First-principles data

Task: estimate the r2SCAN+rVV10 result for melt-quenched amorphous Ge0.48Se0.32Te0.2 (remark: a learned potential made the glass; its conductivities tend to be high).
Answer: minimum thermal conductivity at 300 K (Cahill-Pohl model) 0.33 W/m-K, Cahill–Pohl κ_min in the high-temperature limit 0.34 W/m-K, longitudinal elastic wave speed 2.68 km/s and transverse sound velocity vt 1.49 km/s

Q: What does r2SCAN+rVV10 give for melt-quenched amorphous Te0.37Ge0.34Se0.29 (remark: a learned potential made the glass; its conductivities tend to be high)?
A: The minimum thermal conductivity at 300 K (Cahill-Pohl model) is 0.27 W/m-K, the Cahill–Pohl κ_min in the high-temperature limit is 0.27 W/m-K, the longitudinal elastic wave speed is 2.37 km/s and the transverse sound velocity vt is 1.27 km/s.

Task: estimate the r2SCAN+rVV10 result for melt-quenched amorphous Hf0.52Si0.32La0.16O1.92 (remark: a learned potential made the glass).
Answer: minimum thermal conductivity at 300 K (Cahill-Pohl model) 0.85 W/m-K, Cahill–Pohl κ_min in the high-temperature limit 0.93 W/m-K, longitudinal elastic wave speed 4.54 km/s and transverse sound velocity vt 2.43 km/s

Q: What does r2SCAN+rVV10 give for melt-quenched amorphous silicon magnesium oxynitride (Si0.84Mg0.16O0.424N0.944) (remark: a learned potential made the glass)?
A: The minimum thermal conductivity at 300 K (Cahill-Pohl model) is 1.5 W/m-K, the Cahill–Pohl κ_min in the high-temperature limit is 2.1 W/m-K, the longitudinal elastic wave speed is 8.81 km/s and the transverse sound velocity vt is 5.10 km/s.

Task: estimate the r2SCAN+rVV10 result for amorphous Ge8S83Te9 (remark: a learned potential made the glass; its conductivities tend to be high).
Answer: minimum thermal conductivity at 300 K (Cahill-Pohl model) 0.31 W/m-K, Cahill–Pohl κ_min in the high-temperature limit 0.32 W/m-K, longitudinal elastic wave speed 2.52 km/s and transverse sound velocity vt 1.35 km/s

Task: estimate the r2SCAN+rVV10 result for amorphous Ti52La48 oxide (remark: a learned potential made the glass).
Answer: minimum thermal conductivity at 300 K (Cahill-Pohl model) 0.88 W/m-K, Cahill–Pohl κ_min in the high-temperature limit 0.98 W/m-K, longitudinal elastic wave speed 5.14 km/s and transverse sound velocity vt 2.51 km/s

Task: estimate the r2SCAN+rVV10 result for amorphous Ti62Bi38 oxide (remark: a learned potential made the glass).
Answer: minimum thermal conductivity at 300 K (Cahill-Pohl model) 0.82 W/m-K, Cahill–Pohl κ_min in the high-temperature limit 0.90 W/m-K, longitudinal elastic wave speed 4.41 km/s and transverse sound velocity vt 2.34 km/s

Task: estimate the r2SCAN+rVV10 result for melt-quenched amorphous Sn0.68Zn0.23Hf0.09O1.77 (remark: a learned potential made the glass).
Answer: minimum thermal conductivity at 300 K (Cahill-Pohl model) 0.95 W/m-K, Cahill–Pohl κ_min in the high-temperature limit 1.1 W/m-K, longitudinal elastic wave speed 5.12 km/s and transverse sound velocity vt 2.67 km/s

Task: estimate the r2SCAN+rVV10 result for amorphous Si50Al21La17Sr12 oxide (remark: a learned potential made the glass).
Answer: minimum thermal conductivity at 300 K (Cahill-Pohl model) 0.96 W/m-K, Cahill–Pohl κ_min in the high-temperature limit 1.1 W/m-K, longitudinal elastic wave speed 5.24 km/s and transverse sound velocity vt 2.93 km/s

Task: estimate the r2SCAN+rVV10 result for amorphous In68Ga32 oxide (remark: a learned potential made the glass).
Answer: minimum thermal conductivity at 300 K (Cahill-Pohl model) 0.89 W/m-K, Cahill–Pohl κ_min in the high-temperature limit 0.99 W/m-K, longitudinal elastic wave speed 4.89 km/s and transverse sound velocity vt 2.48 km/s

Q: What does r2SCAN+rVV10 give for melt-quenched amorphous Se0.52As0.48 (remark: a learned potential made the glass; its conductivities tend to be high)?
A: The minimum thermal conductivity at 300 K (Cahill-Pohl model) is 0.27 W/m-K, the Cahill–Pohl κ_min in the high-temperature limit is 0.27 W/m-K, the longitudinal elastic wave speed is 2.24 km/s and the transverse sound velocity vt is 1.16 km/s.

Q: What does r2SCAN+rVV10 give for amorphous Si78Al22 oxynitride with 64% N (remark: a learned potential made the glass)?
A: The minimum thermal conductivity at 300 K (Cahill-Pohl model) is 1.5 W/m-K, the Cahill–Pohl κ_min in the high-temperature limit is 2.1 W/m-K, the longitudinal elastic wave speed is 8.94 km/s and the transverse sound velocity vt is 5.09 km/s.

Task: estimate the r2SCAN+rVV10 result for amorphous Mg45Hf31Zr24 oxide (remark: a learned potential made the glass).
Answer: minimum thermal conductivity at 300 K (Cahill-Pohl model) 1.1 W/m-K, Cahill–Pohl κ_min in the high-temperature limit 1.2 W/m-K, longitudinal elastic wave speed 5.64 km/s and transverse sound velocity vt 2.95 km/s

Q: What does r2SCAN+rVV10 give for melt-quenched amorphous Hf0.54Si0.24Al0.11Mg0.11O1.84 (remark: a learned potential made the glass)?
A: The minimum thermal conductivity at 300 K (Cahill-Pohl model) is 0.95 W/m-K, the Cahill–Pohl κ_min in the high-temperature limit is 1.1 W/m-K, the longitudinal elastic wave speed is 4.88 km/s and the transverse sound velocity vt is 2.62 km/s.

Q: What does r2SCAN+rVV10 give for amorphous Hf54Ti46 oxide (remark: a learned potential made the glass)?
A: The minimum thermal conductivity at 300 K (Cahill-Pohl model) is 0.99 W/m-K, the Cahill–Pohl κ_min in the high-temperature limit is 1.1 W/m-K, the longitudinal elastic wave speed is 5.14 km/s and the transverse sound velocity vt is 2.64 km/s.

Q: What does r2SCAN+rVV10 give for melt-quenched amorphous silicon calcium oxynitride (Si0.89Ca0.11O0.72N0.78) (remark: a learned potential made the glass)?
A: The minimum thermal conductivity at 300 K (Cahill-Pohl model) is 1.4 W/m-K, the Cahill–Pohl κ_min in the high-temperature limit is 1.8 W/m-K, the longitudinal elastic wave speed is 8.14 km/s and the transverse sound velocity vt is 4.67 km/s.

Task: estimate the r2SCAN+rVV10 result for amorphous Al78Si17Sr5 oxide (remark: a learned potential made the glass).
Answer: minimum thermal conductivity at 300 K (Cahill-Pohl model) 1.3 W/m-K, Cahill–Pohl κ_min in the high-temperature limit 1.7 W/m-K, longitudinal elastic wave speed 7.35 km/s and transverse sound velocity vt 4.07 km/s

Task: estimate the r2SCAN+rVV10 result for melt-quenched amorphous hafnium scandium oxynitride (Hf0.85Sc0.15O0.77N0.77) (remark: a learned potential made the glass).
Answer: minimum thermal conductivity at 300 K (Cahill-Pohl model) 0.92 W/m-K, Cahill–Pohl κ_min in the high-temperature limit 1.0 W/m-K, longitudinal elastic wave speed 4.98 km/s and transverse sound velocity vt 2.56 km/s

Q: What does r2SCAN+rVV10 give for amorphous Hf50Lu39Si11 oxynitride with 47% N (remark: a learned potential made the glass)?
A: The minimum thermal conductivity at 300 K (Cahill-Pohl model) is 0.86 W/m-K, the Cahill–Pohl κ_min in the high-temperature limit is 0.95 W/m-K, the longitudinal elastic wave speed is 4.67 km/s and the transverse sound velocity vt is 2.48 km/s.

Q: What does r2SCAN+rVV10 give for melt-quenched amorphous Nb0.39Si0.37Ge0.24O2.2 (remark: a learned potential made the glass; the cells have voids)?
A: The minimum thermal conductivity at 300 K (Cahill-Pohl model) is 0.79 W/m-K, the Cahill–Pohl κ_min in the high-temperature limit is 0.85 W/m-K, the longitudinal elastic wave speed is 4.45 km/s and the transverse sound velocity vt is 2.60 km/s.

Q: What does r2SCAN+rVV10 give for amorphous Si94La6 oxide (remark: a learned potential made the glass; the cells have voids)?
A: The minimum thermal conductivity at 300 K (Cahill-Pohl model) is 0.96 W/m-K, the Cahill–Pohl κ_min in the high-temperature limit is 1.1 W/m-K, the longitudinal elastic wave speed is 5.57 km/s and the transverse sound velocity vt is 3.27 km/s.

Q: What does r2SCAN+rVV10 give for melt-quenched amorphous Se0.67S0.24Ge0.09 (remark: a learned potential made the glass; its conductivities tend to be high)?
A: The minimum thermal conductivity at 300 K (Cahill-Pohl model) is 0.24 W/m-K, the Cahill–Pohl κ_min in the high-temperature limit is 0.25 W/m-K, the longitudinal elastic wave speed is 2.06 km/s and the transverse sound velocity vt is 1.11 km/s.

Q: What does r2SCAN+rVV10 give for amorphous La50Hf40Bi10 oxide (remark: a learned potential made the glass)?
A: The minimum thermal conductivity at 300 K (Cahill-Pohl model) is 0.73 W/m-K, the Cahill–Pohl κ_min in the high-temperature limit is 0.78 W/m-K, the longitudinal elastic wave speed is 4.26 km/s and the transverse sound velocity vt is 2.19 km/s.

Q: What does r2SCAN+rVV10 give for amorphous Ta52Al48 oxide (remark: a learned potential made the glass)?
A: The minimum thermal conductivity at 300 K (Cahill-Pohl model) is 0.97 W/m-K, the Cahill–Pohl κ_min in the high-temperature limit is 1.1 W/m-K, the longitudinal elastic wave speed is 5.00 km/s and the transverse sound velocity vt is 2.78 km/s.